Q: What does r2SCAN+rVV10 give for Rb3CeY3Se8 in R-3m, no. 166?
A: The calculated direct band gap is 1.10 eV.